First-principles data

Within r2SCAN with hybrid band edges, the Y0.9Ca0.1O1.45/GaN interface (remark: a learned potential made the glass; this method failed a lab check: barrier for electrons) is found to have a conduction-band offset ΔEc (insulator relative to the semiconductor) of 1.35 eV.
Within r2SCAN+rVV10 with HSE06 band edges, the Pt(111)/WO3(010) (monoclinic tungsten trioxide type) interface is found to have an electron barrier height of 0.134 eV.
Within r2SCAN with hybrid band edges, the La0.9Si0.1O1.13N0.28/GaN interface (remark: a learned potential made the glass; this method failed a lab check: barrier for electrons) is found to have a conduction-band offset ΔEc (insulator relative to the semiconductor) of 1.117 eV.
Within r2SCAN+rVV10 with HSE06 band edges, the Ir(001)/In2O3(0001) (corundum structure) interface is found to have an electron barrier height of -0.24 eV.
Within r2SCAN with HSE06 band edges, a Sn4As3 contact to GaN(000-1) (remark: this method failed its lab check) is found to have an electron barrier height of 1.19 eV and a hole barrier height of 1.97 eV.
Within r2SCAN with HSE06 band edges, a GdSi contact to Ge(110) (remark: 4f levels left out) is found to have an electron barrier height of 0.500 eV and a hole barrier height of 0.153 eV.
the Au(111)/BiOCl(001) (matlockite type) interface was studied in r2SCAN+rVV10 with HSE06 band edges, where its electron barrier height equals 0.37 eV.
Within r2SCAN with hybrid band edges, the Zr0.8Hf0.2O1.45N0.36/SiGe interface (remark: a learned potential made the glass; this method failed its lab check) is found to have a conduction-band offset ΔEc (insulator relative to the semiconductor) of 1.358 eV and a valence-band offset ΔEv (barrier for holes) of 2.217 eV.
Cu(111) on Li2SiO3(100) (lithium metasilicate structure) was studied in r2SCAN+rVV10 with HSE06 band edges, where its electron barrier height equals 3.56 eV.
Within r2SCAN+rVV10 with HSE06 band edges, a NbGa3(101)/hexagonal ZnS(10-10) [4H polytype] Schottky contact (remark: this method failed a lab check: a barrier's change between two metals on one substrate) is found to have an electron barrier height of 1.77 eV and a hole barrier height of 1.67 eV.
Within r2SCAN+rVV10 with HSE06 band edges, a TiSi2(010) (Cmcm)/Ge(100) Schottky contact (remark: this method failed a lab check: a barrier's change between two metals on one substrate) is found to have an electron barrier height of 0.54 eV and a hole barrier height of 0.13 eV.
Within r2SCAN with HSE06 band edges, a PtPb4 contact to SiGe(110) (remark: this method failed its lab check) is found to have an electron barrier height of 0.78 eV and a hole barrier height of 0.25 eV.
an ErZn12 contact to AlN(000-1) was studied in r2SCAN with HSE06 band edges (remark: this method failed its lab check; 4f levels left out), where its electron barrier height equals 3.01 eV and its hole barrier height equals 2.60 eV.
a WSi2 contact to CdSe(0001) was studied in r2SCAN with HSE06 band edges (remark: this method failed a lab check: a barrier's change between two contacts on one III–V crystal; this method failed a lab check: a barrier's change between two nitrides or other such compounds on Si or Ge), where its electron barrier height equals -0.46 eV and its hole barrier height equals 1.88 eV.
the In(101)/ZrO2(210) (polar orthorhombic hafnia structure) interface was studied in r2SCAN+rVV10 with HSE06 band edges, where its electron barrier height equals 1.49 eV.
NbSe2/1L GaSe was studied in r2SCAN+rVV10 with HSE06 band edges (remark: this method failed a lab check: a barrier's change between two contacts, against spectra), where its electron barrier height equals 2.129 eV and its hole barrier height equals 0.859 eV.
an ErAs(100)/CaS(100) Schottky contact was studied in r2SCAN+rVV10 with HSE06 band edges (remark: this method failed a lab check: a barrier's change between two metals on one substrate; 4f levels left out), where its electron barrier height equals 0.926 eV and its hole barrier height equals 2.47 eV.
Within r2SCAN with HSE06 band edges, a Mo2N contact to c-BN(110) (remark: this method failed its lab check) is found to have an electron barrier height of 3.18 eV and a hole barrier height of 2.60 eV.
Within r2SCAN+rVV10 with HSE06 band edges, an Er(10-10)/hexagonal BN(0001) Schottky contact (remark: this method failed a lab check: a barrier's change between two metals on one substrate; 4f levels left out) is found to have an electron barrier height of 1.35 eV and a hole barrier height of 4.17 eV.
Within r2SCAN with HSE06 band edges, a CuAl2 contact to H-terminated diamond(001) (remark: this method failed its lab check) is found to have an electron barrier height of 4.94 eV and a hole barrier height of 0.36 eV.
Within r2SCAN+rVV10 with HSE06 band edges, the NiAl(110)/Sc2O3(110) (bixbyite type) interface is found to have an electron barrier height of 2.04 eV.
Within r2SCAN+rVV10 with HSE06 band edges, monolayer PdS2 on VSe2 (remark: this method failed a lab check: a barrier's change between two contacts, against spectra) is found to have an electron barrier height of 1.145 eV and a hole barrier height of 1.092 eV.
a Ta(110)/AlSb(100) Schottky contact, coincidence cell 2 was studied in r2SCAN+rVV10 with HSE06 band edges (remark: this method failed a lab check: a barrier's change between two metals on one substrate), where its electron barrier height equals 0.854 eV and its hole barrier height equals 0.701 eV.
the Si0.9Zn0.1O1.9/InGaP2 interface was studied in r2SCAN with hybrid band edges (remark: a learned potential made the glass; this method failed its lab check), where its conduction-band offset ΔEc (insulator relative to the semiconductor) equals 3.067 eV and its valence-band offset ΔEv (barrier for holes) equals 4.094 eV.
an Al(110)/LaFeO3(100) Schottky contact was studied in r2SCAN+rVV10 with HSE06 band edges (remark: this method failed a lab check: a barrier's change between two metals on one substrate), where its electron barrier height equals 1.10 eV and its hole barrier height equals 2.56 eV.
Within r2SCAN+rVV10 with HSE06 band edges, a PrCd(111)/SrIn2P2(0001) Schottky contact (remark: this method failed a lab check: a barrier's change between two metals on one substrate; 4f levels left out) is found to have an electron barrier height of 0.80 eV and a hole barrier height of 0.20 eV.
Within r2SCAN with HSE06 band edges, a Ni2Si contact to InGaP2(001) (remark: this method failed a lab check: a barrier's change between two contacts on one III–V crystal; this method failed a lab check: a barrier's change between two nitrides or other such compounds on Si or Ge) is found to have an electron barrier height of 0.95 eV and a hole barrier height of 0.79 eV.
Within r2SCAN+rVV10 with HSE06 band edges, P63/mmc La(0001) on P-3m1 BaMg2Sb2(0001) (remark: this method failed a lab check: a barrier's change between two metals on one substrate) is found to have an electron barrier height of 0.21 eV and a hole barrier height of 0.95 eV.
a PtSi contact to 3C-SiC(001) was studied in r2SCAN with HSE06 band edges (remark: this method failed its lab check), where its electron barrier height equals 0.70 eV and its hole barrier height equals 1.52 eV.
Within r2SCAN+rVV10 with HSE06 band edges, W(110)/1L SnSe2 (remark: the sheet didn't stay whole; this method failed a lab check: a barrier's change between two contacts, against spectra) is found to have an electron barrier height of 0.413 eV and a hole barrier height of 1.02 eV.
Within r2SCAN with HSE06 band edges, TaIr on 4H-SiC(000-1) (remark: this method failed its lab check) is found to have an electron barrier height of 0.93 eV and a hole barrier height of 2.21 eV.
Within r2SCAN+rVV10 with HSE06 band edges, P42/n Zr3Ge(110) on Pnma GdScO3(100) (remark: this method failed a lab check: a barrier's change between two metals on one substrate; 4f levels left out) is found to have an electron barrier height of 1.69 eV and a hole barrier height of 4.59 eV.